Calculated properties

* FeAu₄Zn₃ (P4/mmm, No. 123): r²SCAN unit cell volume 124.4 Å³, number of formula units Z 1, volume per atom 15.55 Å³
* ordered BiSbSe₀.₅S₀.₅Te₂ (Cm, No. 8): MACE-MPA-0 (machine-learned potential) unit cell volume 670.5 Å³, number of atoms in the cell 20, volume per atom 33.52 Å³
* MgIrNiGa (F-43m): GGA-PBEsol unit cell volume 214.5 Å³, number of formula units Z 4
* Ba4PoTe3 (Pm-3m): PET-MAD-S 1.6+D3(BJ) (machine-learned potential) unit cell volume (Z = 1) 347.2 Å³
* wurtzite BP (P63mc): SevenNet-l3i5 (machine-learned potential) unit cell volume 47.00 Å³, number of formula units Z 2
* V₂B₃ (Cmcm, No. 63): r²SCAN unit cell volume (Z = 4) 164.6 Å³
* SnWS₄ (P-6m2, No. 187): r2SCAN+rVV10 unit cell volume (6 atoms) 120.8 Å³, volume per atom 20.14 Å³
* BaAl₃Si (I4mm, No. 107): HSE unit cell volume (10 atoms) 223.5 Å³, volume per atom 22.35 Å³
* Rb₄MgP₂ (R-3m, No. 166): DFT-LDA unit cell volume (hexagonal axes, Z = 3) 788.8 Å³
* MgZn₃O₄ (Pmm2, No. 25): BLYP unit cell volume 101.9 Å³, number of formula units Z 1
* Cs₃Lu₂Zn₂Cl₁₃ (C2, No. 5): r2SCAN+rVV10 unit cell volume 1138 Å³, number of formula units Z 2
* Li₈O(SO₄)₃ (Fm-3c, No. 226): r²SCAN unit cell volume 2068 Å³, number of atoms in the cell 192
* Ti₂Tl (I4/mmm, No. 139): MS1 unit cell volume (6 atoms) 111.9 Å³, volume per atom 18.65 Å³
* Ca₂YAgSe₄ (P2/m, No. 10): rev-vdW-DF2 unit cell volume (Z = 1) 201.2 Å³
* ordered CaHf₀.₂₅Zr₀.₇₅S₃ (Pm, No. 6): GGA-PBEsol unit cell volume (20 atoms) 417.8 Å³
* InB₃P₂As₂ (P3m1, No. 156): GGA-PBEsol unit cell volume 123.9 Å³, number of atoms in the cell 8